[PBEsol] AlIn3 in I4/mmm, tetragonal: unit cell volume = 188.2 Å³, number of atoms in the cell = 8, volume per atom = 23.52 Å³
[SevenNet-l3i5 (machine-learned potential)] Rb2AgAlI6 in Fm-3m: unit cell volume (Z = 4) = 1598 Å³
[r2SCAN+D3(BJ)-ATM] Mg3La4Sc in P4/mmm, tetragonal: unit cell volume = 246.7 Å³, number of formula units Z = 1
[r²SCAN] wurtzite AlAs: conventional cell volume = 91.56 Å³, number of atoms in the cell = 4